First-principles data

BaCo6Ga12 (R-3m) / DFT-r2SCAN / conventional cell volume (hexagonal axes): 881.2 Å³ / number of atoms in the cell: 57
Rh6 Ru1 Te8 (P-3m1) / r²SCAN+rVV10 / conventional cell volume (15 atoms): 311.4 Å³
F6 Li2 Ti1 (P-31m) / DFT-r2SCAN / cell volume: 89.81 Å³ / number of formula units Z: 1
Ba1 Cu1 Ir2 (Cm) / DFT-r2SCAN / unit cell volume: 182.0 Å³ / number of atoms in the cell: 8
In2GaAl2N5 (R3m) / DFT-PBEsol / cell volume (hexagonal axes): 377.5 Å³ / number of formula units Z: 3 / volume per atom: 12.58 Å³
As2 B1 Ga2 P1 (Imm2) / DFT-r2SCAN / unit cell volume (Z = 2): 222.8 Å³ / volume per atom: 18.57 Å³
Co1 Mn2 Pt5 (Pbam) / DFT-r2SCAN / cell volume (Z = 2): 233.3 Å³
Ca3 Ga1 Zn2 (P4/mmm) / MS-B86bl / conventional cell volume (6 atoms): 152.5 Å³ / volume per atom: 25.41 Å³